DFT results

Within PET-OMat-S+D3(BJ) (machine-learned potential), Ca6CoNiMn2O12 (R32, rhombohedral) (remark: not the ground state) is found to have a conventional cell volume (hexagonal axes) of 762.4 Å³, a number of formula units Z of 3 and a volume per atom of 11.55 Å³.
Hg3SSeTe (P3m1, trigonal) was studied in PET-OMat-S (machine-learned potential), where its conventional cell volume equals 189.1 Å³, its number of atoms in the cell equals 6 and its volume per atom equals 31.52 Å³.
Cu2SnWO6 (R-3, rhombohedral) was studied in DFT-r2SCAN, where its conventional cell volume (hexagonal axes, 30 atoms) equals 329.8 Å³.
Li4Br3Cl (Pm-3m, cubic) was studied in LAK, where its conventional cell volume (8 atoms) equals 159.2 Å³ and its volume per atom equals 19.90 Å³.
Sr2HfTiO6 (I4/m, tetragonal) was studied in DFT-PBE, where its conventional cell volume equals 261.4 Å³ and its number of formula units Z equals 2.
RbSnCl3 (rubidium trichlorostannate) (P21/m, monoclinic) was studied in DFT-PBEsol, where its conventional cell volume (Z = 2) equals 322.2 Å³.
Mg3ZrAg4 (P4/mmm, tetragonal) was studied in SOGGA, where its conventional cell volume equals 145.3 Å³, its number of atoms in the cell equals 8 and its volume per atom equals 18.16 Å³.
Within DFT-PBEsol, Sr3LiAu2Sn3 (R32) is found to have a conventional cell volume (hexagonal axes, Z = 3) of 707.7 Å³.